First-principles data

Crystal & Space group & Functional & Mean Bader basin volume (Li) [Å³] & Mean Bader basin volume (Pd) [Å³] \\
\hline
LiPd & P$\bar{6}$m2 & r²SCAN & 3.4 & 24.1 \\